{"compound": "Y2O2BrI", "space_group": "#99", "method": "SCAN+rVV10", "volume of the unit cell [Å³]": 131.8, "number of formula units Z": 1}
{"compound": "ZrNiBe", "space_group": "P63/mmc", "method": "r²SCAN", "unit cell volume (Z = 2) [Å³]": 83.58}